Computed values

Q: What does PBEsol give for In<sub>2</sub>AsSb in P3m1?
A: The conventional cell volume is 125.6 Å³ and the number of formula units Z is 1.

Task: estimate the r²SCAN+rVV10 result for Tl2PbF4 in I4/mmm.
Answer: volume of the unit cell 275.8 Å³ and number of formula units Z 2

Q: What does PET-OMat-S (machine-learned potential) give for VZrSb in I4/mmm?
A: The unit cell volume is 234.4 Å³ and the number of atoms in the cell is 12.

Task: estimate the HSE06+D3 result for C<sub>5</sub>H<sub>5</sub>FIN in P2<sub>1</sub>/m.
Answer: volume of the unit cell (Z = 2) 362.4 Å³